With r²SCAN, we obtain for CoNiCuAl [F-43m] a largest spin moment within a sphere of 1.42 μB.